Simulation summary

| crystal | space group | system | method | remark | (0/−) acceptor level above the valence band [eV] | (0/−) acceptor level below the conduction band [eV] | (−/4−) transition level above the valence band [eV] | (−/4−) transition level below the conduction band [eV] |
|---|---|---|---|---|---|---|---|---|
| InNbO4 | P2/c | Nb vacancy | HSE | further charges may be stable | 2.15 | 2.73 | 2.73 | 2.14 |